La2Cu4AuGa3 [P-4m2]; r2SCAN; volume-normalised absorption cross-section of a small spherical particle in water over 400–700 nm: 25 μm²/μm³; volume-normalised absorption cross-section of a small spherical particle in water over 700–1350 nm: 5.0 μm²/μm³
Cu1 F6 Ga1 [#148]; r2SCAN+U; net spin moment: 0.0 μ_B/atom
Sc5MoN6 [C2/m]; r2SCAN; a: 5.443 Å; cell length b: 9.415 Å; c-axis lattice parameter: 5.448 Å
β-Ga2O3–β-(Al0.75In0.25)2O3 heterointerface on a (−201) β-(Al0.75In0.25)2O3 substrate; a dielectric-dependent hybrid+SOC; conduction band offset Ec(second layer) − Ec(first layer): 1.014 eV; calculated bandgap of the first layer: 5.026 eV; calculated bandgap of the second layer: 6.111 eV
Ni2 Sc1 Zr2 [#12]; r2SCAN; interstitial electron count per f.u.: 0.08
Na3CrNp2S6 [C2/m]; r2SCAN; enthalpy of formation: -1.7 eV/atom
Heusler CeAg2In; r2SCAN; electronic density of states at the Fermi level N(EF): 0.43 per eV per atom
Al4 Co1 Fe2 [#139], (110) facet, slab: large; RPBE; RPBE-calculated hydrogen adsorption energy ΔE_H*: -0.64 eV; E_ads of CH3 (RPBE): 0.47 eV; RPBE adsorption energy difference ΔE_H − ΔE_CH3: -1.11 eV
Lu2 O6 Pu1 [#71]; r2SCAN+U; Pu-projected spin moment magnitude from a calculation with spin-orbit coupling: 2.14 μ_B
Cs2 Ni1 P2 S6 [#14]; r2SCAN+rVV10 and HSE06; high-frequency dielectric constant ε∞: 4.12; ε_ion: 3.32; real part of the refractive index: 2.03; Δn: 0.310; sub-bandgap reflectance: 0.115; electronic polarisability: 34.6 Å³ per formula unit
Rh1 Sb5 Ti10 [#97]; r2SCAN; interband part of Im ε(ω) at a photon energy of 0.5 eV: 79; interband part of Im ε(ω) at a photon energy of 0.75 eV: 61; interband part of Im ε(ω) at a photon energy of 1 eV: 41; interband part of Im ε(ω) at a photon energy of 1.25 eV: 33; interband part of Im ε(ω) at a photon energy of 1.5 eV: 22; interband part of Im ε(ω) at a photon energy of 2 eV: 13
Cu7 Ga1 [#225]; r2SCAN; atomic volume: 12 Å³ per atom
Ga1 Ge4 Ru5 [#123]; r2SCAN; C11: 428 GPa; C12: 136 GPa; C13: 135 GPa; C33: 422 GPa; C44: 32.2 GPa; C66: 46.8 GPa
SrPd4In [F-43m]; r2SCAN; closest Pd–Pd contact distance: 2.70 Å; nearest-neighbour Pd–In distance: 3.18 Å; nearest-neighbour Sr–Pd distance: 3.18 Å
Cs2 I6 Pu1 [#225]; r2SCAN+U; electric field gradient Vzz at Cs: 0.54 ×10²¹ V/m²; asymmetry parameter η of the Cs EFG tensor: 0.01; Cs quadrupolar coupling constant CQ (absolute value): 0.044 MHz; highest NQR transition frequency for Cs: 0.010 MHz; electric field gradient Vzz at I: 15.9 ×10²¹ V/m²; asymmetry parameter η of the I EFG tensor: 0.10
ordered PtSe1.5S0.5 [#164]; r2SCAN+rVV10; Bader partial charge averaged over Pt sites: 0.26 e; Bader partial charge averaged over Se sites: -0.07 e; Bader partial charge averaged over S sites: -0.31 e